Computed values

Calculations on As1 In1 Te1 Zn1 in R3m with r²SCAN yield a work of adhesion Wad on Ag(111) (r2SCAN) of 0.64 J/m^2 and a ratio of work of adhesion to work of cohesion for the interface with Ag(111) (DFT-r2SCAN) of 0.35.